Computed values

| Compound | Space group | System | Theory | Result |
|---|---|---|---|---|
| monoclinic BaNb$_2$O$_6$ (barium metaniobate) | C2/m, No. 12 | calculated at 600 K | r2SCAN | frequency below which heat is carried in 100 nm grains (50%) 101 cm-1; frequency below which heat is carried in 100 nm grains (90%) 627 cm-1 |
| Pr3AsS5Cl2 | Cc | at 300 K | r2SCAN | frequency below which heat is carried in 100 nm grains (50%) 38 cm-1; frequency below which heat is carried in 100 nm grains (90%) 120 cm-1 |
| rhombohedral Co$_2$GeO$_4$ (cobalt orthogermanate) | R$\bar{3}$m, No. 166 | calculated at 600 K | r2SCAN+U | frequency below which heat is carried in 100 nm grains (50%) 109 cm-1; frequency below which heat is carried in 100 nm grains (90%) 227 cm-1 |
| monoclinic V$_2$O$_3$(SeO$_4$)$_2$ | C2/c, No. 15 | calculated at 300 K | r2SCAN | frequency below which heat is carried in 100 nm grains (50%) 57 cm-1; frequency below which heat is carried in 100 nm grains (90%) 228 cm-1 |
| MgS2O7 | P-1 | at 300 K | r2SCAN | frequency below which heat is carried in 100 nm grains (50%) 72 cm-1 |
| Na5PaS5 | C2/m | at 600 K | r2SCAN | frequency below which heat is carried in 100 nm grains (50%) 53 cm-1; frequency below which heat is carried in 100 nm grains (90%) 166 cm-1 |
| cubic ordered Mg$_{0.75}$Zn$_{0.25}$Te | P$\bar{4}$3m, No. 215 | calculated at 300 K | r2SCAN+rVV10 | frequency below which heat is carried in 100 nm grains (50%) 50 cm-1; frequency below which heat is carried in 100 nm grains (90%) 91 cm-1 |
| tetragonal MgMn$_2$O$_4$ (magnesium manganite) | I4$_1$/amd, No. 141 | calculated at 300 K | r2SCAN+U | frequency below which heat is carried in 100 nm grains (50%) 112 cm-1; frequency below which heat is carried in 100 nm grains (90%) 364 cm-1 |
| Ca2Si5N8 | Cc | at 300 K | r2SCAN | frequency below which heat is carried in 100 nm grains (50%) 118 cm-1; frequency below which heat is carried in 100 nm grains (90%) 518 cm-1 |
| rhombohedral Sr$_3$Lu$_4$O$_9$ | R3, No. 146 | calculated at 600 K | r2SCAN | frequency below which heat is carried in 100 nm grains (50%) 51 cm-1; frequency below which heat is carried in 100 nm grains (90%) 144 cm-1 |
| Cu3VTe2S2 | Cmm2 | at 300 K | r2SCAN | frequency below which heat is carried in 100 nm grains (50%) 48 cm-1; frequency below which heat is carried in 100 nm grains (90%) 76 cm-1 |
| orthorhombic BaS$_3$ (barium trisulfide) | P2$_1$2$_1$2, No. 18 | calculated at 300 K | r2SCAN+rVV10 | frequency below which heat is carried in 100 nm grains (50%) 43 cm-1; frequency below which heat is carried in 100 nm grains (90%) 122 cm-1 |
| AgCr3O8 | C2/m | at 300 K | r2SCAN+U | frequency below which heat is carried in 100 nm grains (50%) 86 cm-1; frequency below which heat is carried in 100 nm grains (90%) 298 cm-1 |
| orthorhombic Rb$_2$S$_5$ (rubidium pentasulfide) | P2$_1$2$_1$2$_1$, No. 19 | calculated at 300 K | r2SCAN+rVV10 | frequency below which heat is carried in 100 nm grains (50%) 28 cm-1; frequency below which heat is carried in 100 nm grains (90%) 66 cm-1 |
| rhombohedral KCrSe$_2$ | R$\bar{3}$m, No. 166 | calculated at 600 K | r2SCAN | frequency below which heat is carried in 100 nm grains (50%) 89 cm-1; frequency below which heat is carried in 100 nm grains (90%) 148 cm-1 |
| orthorhombic Na$_3$IrO$_4$ | Cmmm, No. 65 | calculated at 300 K | r2SCAN | frequency below which heat is carried in 100 nm grains (50%) 130 cm-1; frequency below which heat is carried in 100 nm grains (90%) 429 cm-1 |
| orthorhombic TiOF$_2$ (titanium oxyfluoride) | C222$_1$, No. 20 | calculated at 300 K | r2SCAN+rVV10 | frequency below which heat is carried in 100 nm grains (50%) 85 cm-1; frequency below which heat is carried in 100 nm grains (90%) 522 cm-1 |
| β-hafnium oxide phosphate | - | calculated at 600 K | r2SCAN | frequency below which heat is carried in 100 nm grains (50%) 72 cm-1; frequency below which heat is carried in 100 nm grains (90%) 335 cm-1 |
| hexagonal SrGa$_2$P$_2$ | P6$_3$/mmc, No. 194 | calculated at 600 K | r2SCAN | frequency below which heat is carried in 100 nm grains (50%) 87 cm-1; frequency below which heat is carried in 100 nm grains (90%) 147 cm-1 |
| monoclinic La$_2$Be$_2$O$_5$ (lanthanum beryllate) | C2/c, No. 15 | calculated at 300 K | r2SCAN | frequency below which heat is carried in 100 nm grains (50%) 125 cm-1; frequency below which heat is carried in 100 nm grains (90%) 509 cm-1 |
| trigonal CsNp(PO$_4$)$_2$ | P$\bar{3}$, No. 147 | calculated at 300 K | r2SCAN | frequency below which heat is carried in 100 nm grains (50%) 43 cm-1 |
| BaCaTi2O6 | Amm2 | at 600 K | r2SCAN | frequency below which heat is carried in 100 nm grains (50%) 91 cm-1; frequency below which heat is carried in 100 nm grains (90%) 398 cm-1 |
| WTeSe | P-6m2 | at 600 K | r2SCAN+rVV10 | frequency below which heat is carried in 100 nm grains (50%) 69 cm-1; frequency below which heat is carried in 100 nm grains (90%) 107 cm-1 |
| ZnMnGa4Se8 | C2 | at 600 K | r2SCAN+rVV10 | frequency below which heat is carried in 100 nm grains (50%) 43 cm-1; frequency below which heat is carried in 100 nm grains (90%) 84 cm-1 |